First-principles data

Within r²SCAN, rhombohedral La2OSeF2 in R-3m (T = 600 K) is found to have a median mean free path Λ of thermal energy carriers of 7.8 nm, a median phonon group velocity (heat-carrying modes) of 2.4 km s⁻¹ and a median relaxation time of heat-carrying phonons of 3.3 ps.
Within r²SCAN, orthorhombic YSc2Rh in Immm is found to have a reflectance at a wavelength of 450 nm of 44 %, a reflectance at a wavelength of 550 nm of 50 %, a reflectance at a wavelength of 633 nm of 52 % and a reflectance at a wavelength of 650 nm of 52 %.